{"compound": "Zn3Mn9O16", "space_group": "P-4m2", "method": "r²SCAN+U", "vibrational free energy at 50 K [meV/atom]": 67, "vibrational free energy at 100 K [meV/atom]": 66, "vibrational free energy at 200 K [meV/atom]": 58, "vibrational free energy at 298 K [meV/atom]": 43, "vibrational free energy at 600 K [meV/atom]": -38, "vibrational free energy at 1000 K [meV/atom]": -202}
{"compound": "Ca3Mg2", "space_group": "P4/mbm", "method": "r²SCAN", "density of states at the Fermi level [per eV per atom]": 0.93}